Stillinger-Weber (force field) predicts that Hg4 S1 Se3 (space group Amm2, #38) has a unit cell volume of 470.4 Å³ and a number of formula units Z of 2.

WC predicts that tin silicide (Sn2Si) (space group P3m1, #156) has a unit cell volume (6 atoms) of 176.2 Å³ and a volume per atom of 29.37 Å³.

MACE-MPA-0 (machine-learned potential) gives Ca2GaNbO6 (space group I4/m) a unit cell volume (20 atoms) of 241.0 Å³ and a volume per atom of 12.05 Å³.

OFR2 predicts that bcc Fe (space group Im-3m, #229) has a unit cell volume (2 atoms) of 21.78 Å³ and a volume per atom of 10.89 Å³.